DFT results

formula; space group; system; method; volume [Å³/atom]
NiPdZn10; Imm2; uniaxially strained by +0.75% along [010]; DFT (PBEsol); 13